Computed values

Q: What does r²SCAN+rVV10 shifted to the HSE06 gap give for RbNaCeS3 (space group P21/m)?
A: The static refractive index n(0) is 2.26, the high-frequency relative permittivity is 5.09, the refractive index at 589 nm is 2.53, the long-wavelength birefringence is 0.210, the birefringence at 589 nm is 0.329 and the lowest photon energy with direct absorption coefficient α_dir ≥ 1 μm⁻¹ is 2.45 eV.